Simulation summary

compound; space group; case; method; median free path (heat carriers) [nm]; median speed (heat carriers) [km/s]; median lifetime (heat carriers) [ps]
orthorhombic Ag2ZnSnTe2S2; Fmm2, orthorhombic; at 300 K; r2SCAN+rVV10; 8.0; 1.4; 6.3
orthorhombic YBO3; Cmcm, orthorhombic; at 300 K; r2SCAN; 67; 4.2; 12
trigonal Yb2O2(CN2); P-3m1, trigonal; at 300 K; r2SCAN; 30; 2.6; 12
K4BeP2; R-3m; at 300 K; r2SCAN+rVV10; 14; 2.2; 5.9
tetragonal ZrOS; P4/nmm; at 600 K; r2SCAN; 6.6; 3.8; 2.2
monoclinic InGeS3; C2/m, monoclinic; at 300 K; r2SCAN+rVV10; 12; 2.1; 5.0
hexagonal La4MnSi3O13; P63, hexagonal; at 300 K; r2SCAN+U; 20; 2.8; 6.9
D022 VNi3; -; at 300 K; r2SCAN; 19; 2.6; 8.0
cubic BaSnO3; -; at 300 K; r2SCAN; 16; 3.3; 6.6
rhombohedral TlNdTe2; R-3m, rhombohedral; at 300 K; r2SCAN+rVV10; 17; 1.4; 11
melilite Sr2CoSi2O7; -; at 600 K; r2SCAN+U; 12; 3.0; 4.3
tetragonal Cd2GeSiAs4; I-4, tetragonal; at 600 K; r2SCAN+rVV10; 91; 2.2; 36